With LDA, we obtain for Ta2W4Ru [R-3m] a mean density of states in a window of roughly ±0.2 eV centred on E$_F$ of 0.640 states/eV per atom.